Calculated properties

K2PbTe2 [P21/c] by r²SCAN+rVV10 → unit-cell volume 795.2 Å³, number of atoms in the cell 20
Au1 Cd2 [I4/mcm, tetragonal] by r²SCAN → unit cell volume 250.6 Å³, number of formula units Z 4, volume per atom 20.88 Å³
Mg2Si2SbPAs2 [P1] by r²SCAN → cell volume 386.8 Å³, number of formula units Z 2
Ba1 Co1 La2 [R-3m, rhombohedral] by AM05 → unit cell volume (hexagonal axes) 423.1 Å³, number of atoms in the cell 12